{"compound": "tetragonal HfZn8", "space_group": "I4/mmm", "method": "vdW-DF-C09", "unit-cell volume [Å³]": 261.9, "number of formula units Z": 2}
{"compound": "nickel", "method": "DFT-r2SCAN", "unit cell volume (4 atoms) [Å³]": 42.22, "volume per atom [Å³]": 10.56}
{"compound": "orthorhombic bromine trifluoride", "space_group": "Cmc21", "method": "MACE-MPA-0+D3(BJ) (machine-learned potential)", "unit cell volume (Z = 4) [Å³]": 283.1}
{"compound": "tetragonal ordered Sc0.4Ga0.2Al0.4N", "space_group": "I-4m2", "method": "PET-OMat-S+D3(BJ) (machine-learned potential)", "volume of the conventional unit cell [Å³]": 242.2, "number of atoms in the cell": 20}
{"compound": "tetragonal Sr2HfSnO6", "space_group": "P4/m", "method": "DFT-PBEsol", "unit cell volume [Å³]": 134.3, "number of formula units Z": 1, "volume per atom [Å³]": 13.43}
{"compound": "rhombohedral SnZnTe2", "space_group": "R-3m", "method": "DFT-PBE", "conventional cell volume (hexagonal axes, 12 atoms) [Å³]": 337.1}
{"compound": "tetragonal neodymium cuprate", "space_group": "I4/mmm", "method": "DFT-PBEsol", "cell volume V [Å³]": 178.3, "number of atoms in the cell": 14}
{"compound": "tetragonal trizinc diantimonide", "space_group": "P-421m", "method": "DFT-r2SCAN", "cell volume V (10 atoms) [Å³]": 233.0}
{"compound": "CsKTe", "space_group": "P42/mmc", "method": "DFT-HSE06", "unit cell volume (6 atoms) [Å³]": 322.6, "volume per atom [Å³]": 53.77}
{"compound": "orthorhombic YTlGe", "space_group": "Cmcm", "method": "DFT-PBE", "unit cell volume [Å³]": 295.1, "number of atoms in the cell": 12, "volume per atom [Å³]": 24.59}
{"compound": "rhombohedral zinc germanate", "space_group": "R-3", "method": "DFT-HSE06", "cell volume V (hexagonal axes) [Å³]": 1691, "number of atoms in the cell": 126, "volume per atom [Å³]": 13.42}
{"compound": "cubic Zr4C3O", "space_group": "Pm-3m", "method": "HISS+SOC", "unit cell volume (Z = 1) [Å³]": 100.3}
{"compound": "A15 V3Co", "method": "DFT-PBE", "unit cell volume [Å³]": 100.4, "number of formula units Z": 2}
{"compound": "rhombohedral La2NiZrO6", "space_group": "R-3", "method": "DFT-HSE06", "remark": "not the ground state", "unit cell volume (hexagonal axes) [Å³]": 390.5, "number of formula units Z": 3, "volume per atom [Å³]": 13.02}
{"compound": "tetragonal MgPb2ZnTe4", "space_group": "I-4", "method": "DFT-HSE06", "unit cell volume [Å³]": 620.3, "number of formula units Z": 2}
{"compound": "cubic LiTaRuSi", "space_group": "F-43m", "method": "PET-MAD-S 1.6+D3(BJ) (machine-learned potential)", "volume of the conventional unit cell (Z = 4) [Å³]": 214.2}
{"compound": "tetragonal Cu2Mn2AsP", "space_group": "P4mm", "method": "SevenNet-l3i5 (machine-learned potential)", "remark": "not the ground state", "volume of the conventional unit cell [Å³]": 78.10, "number of formula units Z": 1}
{"compound": "rhombohedral ScTi4C2N3", "space_group": "R-3m", "method": "DFT-r2SCAN", "unit cell volume (hexagonal axes, Z = 3) [Å³]": 301.8, "volume per atom [Å³]": 10.06}
{"compound": "tetragonal bismuth oxybromide", "space_group": "P4/nmm", "method": "PBE+D3", "unit cell volume (6 atoms) [Å³]": 128.5}
{"compound": "TiS2", "space_group": "P42/mnm", "method": "DFT-PBEsol", "unit cell volume [Å³]": 113.5, "number of atoms in the cell": 6}
{"compound": "rhombohedral Bi", "space_group": "R-3m", "method": "MACE-MPA-0 (machine-learned potential)", "unit cell volume (hexagonal axes, 6 atoms) [Å³]": 221.8}
{"compound": "monoclinic Rb2SiH2F4", "space_group": "C2/m", "method": "DFT-r2SCAN", "unit cell volume [Å³]": 266.8, "number of atoms in the cell": 18}
{"compound": "orthorhombic AgAu2Al3In", "space_group": "Amm2", "method": "PET-OMAD-S (machine-learned potential)", "conventional cell volume [Å³]": 489.5, "number of atoms in the cell": 28, "volume per atom [Å³]": 17.48}
{"compound": "TaCoNi2Al2", "space_group": "Amm2", "method": "DFT-PBEsol", "volume of the unit cell [Å³]": 151.1, "number of formula units Z": 2}
{"compound": "Mg2Zn8Se2Te5S3", "space_group": "Pm", "method": "SevenNet-l3i5 (machine-learned potential)", "cell volume (20 atoms) [Å³]": 522.5, "volume per atom [Å³]": 26.13}
{"compound": "tetragonal SrCoGe3", "space_group": "I4mm", "method": "r²SCAN+rVV10", "conventional cell volume [Å³]": 185.4, "number of formula units Z": 2}
{"compound": "CuAu-I ordered InGaAs2", "space_group": "P-4m2", "method": "SevenNet-l3i5 (machine-learned potential)", "unit cell volume [Å³]": 106.8, "number of atoms in the cell": 4, "volume per atom [Å³]": 26.70}
{"compound": "rhombohedral SnSi4CGe4", "space_group": "R3m", "method": "DFT-PBE", "cell volume (hexagonal axes) [Å³]": 629.8, "number of atoms in the cell": 30, "volume per atom [Å³]": 20.99}
{"compound": "Co5Se8", "space_group": "F-43m", "method": "DFT-PBEsol", "volume of the unit cell [Å³]": 901.9, "number of atoms in the cell": 52}
{"compound": "tetragonal lanthanum lutetium oxide", "space_group": "I4/mcm", "method": "SevenNet-0 (machine-learned potential)", "unit-cell volume [Å³]": 292.7, "number of atoms in the cell": 20}
{"compound": "NaSnP", "space_group": "R3m", "method": "DFT-r2SCAN", "unit cell volume (hexagonal axes, 9 atoms) [Å³]": 232.4}
{"compound": "monoclinic Ag6Se2F", "space_group": "C2/m", "method": "DFT-r2SCAN", "cell volume [Å³]": 321.8, "number of formula units Z": 2, "volume per atom [Å³]": 17.88}